Task: estimate the r2SCAN result for KRbCs2Br4 [R-3m, #166].
Answer: crystal density 3.38 g/cm³, formation energy ΔEcp relative to the most competing phases 11 meV atom⁻¹ and cohesive energy 3.03 eV per atom

Q: What does r2SCAN give for Ga6Mn6Hf [Amm2, #38]?
A: The crystal density is 7.83 g/cm³, the cohesive energy is 3.51 eV per atom and the density of states at the Fermi level is 0.525 per eV per atom.

Q: What does PBE give for NiLa2BaO5 [P4/mbm, #127]?
A: The crystal density is 6.74 g/cm³, the formation energy ΔEcp relative to the most competing phases is 10 meV atom⁻¹ and the cohesive energy is 6.11 eV per atom.

Task: estimate the PBEsol result for Na3AsS4 [P-421c].
Answer: crystal density 2.63 g/cm³

Task: estimate the r²SCAN+U result for MnCoNiF6 [P-31c, #163].
Answer: crystal density 4.54 g/cm³ and formation energy ΔEcp relative to the most competing phases 43 meV atom⁻¹

Task: estimate the r²SCAN+rVV10 result for Li7N2Br [R-3m, #166].
Answer: crystal density 2.10 g/cm³, formation energy ΔEcp relative to the most competing phases 4 meV atom⁻¹ and cohesive energy 2.96 eV per atom

Q: What does PBE give for VTiO2 [R-3m, #166] (non-spin-polarized)?
A: The crystal density is 5.74 g/cm³, the cohesive energy is 6.08 eV per atom and the density of states at the Fermi level is 1.11 per eV per atom.

Task: estimate the r²SCAN+rVV10 result for InAuRb2I6 [P1, #1].
Answer: crystal density 4.69 g/cm³, formation energy ΔEcp relative to the most competing phases 44 meV atom⁻¹ and cohesive energy 2.59 eV per atom

Q: What does r2SCAN give for CaB2O3F2 [P31m]?
A: The crystal density is 3.32 g/cm³, the formation energy ΔEcp relative to the most competing phases is 58 meV atom⁻¹ and the cohesive energy is 6.23 eV per atom.

Task: estimate the r²SCAN+U result for CrTiO3 [C2].
Answer: crystal density 4.77 g/cm³

Q: What does r²SCAN+rVV10 give for Nb2NaS4 [P3m1, #156]?
A: The crystal density is 4.16 g/cm³, the formation energy ΔEcp relative to the most competing phases is 72 meV atom⁻¹, the cohesive energy is 5.19 eV per atom and the density of states at the Fermi level is 0.38 per eV per atom.

Q: What does r²SCAN+D4 give for LuIr2Te4I3 [P-1]?
A: The crystal density is 7.02 g/cm³ and the formation energy ΔEcp relative to the most competing phases is 77 meV atom⁻¹.

Q: What does r²SCAN+rVV10 give for Rh2Al4Cs3F21 [C222_1, #20]?
A: The crystal density is 4.25 g/cm³ and the cohesive energy is 4.78 eV per atom.

Q: What does PBE+U give for TlNiF6 [P-1]?
A: The crystal density is 5.52 g/cm³.

Q: What does r2SCAN give for ZrNi2P2 [I4/mmm]?
A: The crystal density is 6.97 g/cm³, the formation energy ΔEcp relative to the most competing phases is 101 meV atom⁻¹, the cohesive energy is 5.26 eV per atom and the density of states at the Fermi level is 0.30 per eV per atom.

Q: What does r2SCAN give for WTaC2 [P6_3/mmc, #194]?
A: The crystal density is 15.11 g/cm³, the cohesive energy is 8.03 eV per atom and the density of states at the Fermi level is 0.44 per eV per atom.

Task: estimate the r²SCAN+U result for CrMnLiO4 [Imma, #74].
Answer: crystal density 4.30 g/cm³ and formation energy ΔEcp relative to the most competing phases -32 meV atom⁻¹

Q: What does r2SCAN give for ReLuCaO6 [P2, #3]?
A: The crystal density is 5.99 g/cm³ and the cohesive energy is 6.07 eV per atom.

Q: What does r2SCAN give for TiNbSe2 [P-3m1]?
A: The crystal density is 7.12 g/cm³, the formation energy ΔEcp relative to the most competing phases is 148 meV atom⁻¹, the cohesive energy is 5.00 eV per atom and the density of states at the Fermi level is 0.66 per eV per atom.

Task: estimate the r2SCAN result for Pt2Er6CaPo2 [Imm2, #44].
Answer: crystal density 10.04 g/cm³, formation energy ΔEcp relative to the most competing phases 75 meV atom⁻¹ and density of states at the Fermi level 0.51 per eV per atom

Q: What does PBE give for In3ZnTi5 [P6_3/mcm, #193]?
A: The crystal density is 6.47 g/cm³, the formation energy ΔEcp relative to the most competing phases is 35 meV atom⁻¹, the cohesive energy is 3.95 eV per atom and the density of states at the Fermi level is 1.11 per eV per atom.

Task: estimate the PBE result for BiCaLi [Pnma, #62].
Answer: crystal density 5.37 g/cm³ and cohesive energy 2.84 eV per atom

Task: estimate the PBE result for ScFeSbO6 [P-31c, #163].
Answer: crystal density 5.23 g/cm³, formation energy ΔEcp relative to the most competing phases -35 meV atom⁻¹, cohesive energy 5.26 eV per atom and density of states at the Fermi level 0.44 per eV per atom

Task: estimate the rev-vdW-DF2 result for ZnTlCl4 [P-3, #147].
Answer: crystal density 4.37 g/cm³ and formation energy ΔEcp relative to the most competing phases 25 meV atom⁻¹